Simulation summary

Crystal  Symmetry  Case  Theory  Remark  Formation energy with Fermi level in mid gap [eV]
Cd3HgSe4  #31  In-for-Cd substitution (InCd), 4b lattice site, (x, y, z) = (0.25, 0.67, 0.0), growth limit where this defect forms most easily  r2SCAN+rVV10 with HSE06 band edges  -  -0.40
monoclinic lanthanum monosilicate  -  Dy-for-La substitution (DyLa), 4e position (0.01, 0.12, 0.23), grown under conditions most conducive to this defect  r2SCAN with HSE06 band edges  further charges may be stable  0.21